Task: estimate the r2SCAN+rVV10 result for α-plumbous oxide [P4/nmm].
Answer: basal-plane hole effective mass 3.2 m_e and effective mass of holes in the c direction 1.1 m_e

Q: What does r2SCAN give for MgCu2-type dysprosium dialuminide?
A: The V/N is 20 Å3/atom.

Task: estimate the HSE06+SOC result for hole carriers in MgCaGeO₄ olivine.
Answer: absolute Seebeck coefficient S(T = 300 K) at doping level N = 1e+18 cm⁻³ 710 μV K⁻¹, absolute Seebeck coefficient S(T = 300 K) at doping level N = 1e+19 cm⁻³ 512 μV K⁻¹, absolute Seebeck coefficient S(T = 300 K) at doping level N = 1e+20 cm⁻³ 317 μV K⁻¹ and absolute Seebeck coefficient S(T = 300 K) at doping level N = 1e+21 cm⁻³ 144 μV K⁻¹

Q: What does r2SCAN with HSE06 band edges give for La on Ca's site in Ca5Si2O8(CO3) [P21/c] (site 4e at 0.04 0.06 0.26, in the growth that favours it most)?
A: The charge-state +1 formation energy (E_F at the VB maximum) is -2.86 eV, the charge-state 0 formation energy (E_F at the VB maximum) is 2.10 eV and the charge-state -1 formation energy (E_F at the VB maximum) is 6.77 eV.